Simulation summary

orthorhombic Y$_2$GaBi intermetallic (No. 63) by r2SCAN+rVV10 => Y 4d orbital occupancy per atom 1.9, Ga 4s orbital occupancy per atom 1.1, occupied Ga 4s band center relative to the Fermi level -6.17 eV, Ga 4p orbital occupancy per atom 2.5, occupied Ga 4p band center relative to the Fermi level -1.85 eV, Bi 6s orbital occupancy per atom 1.6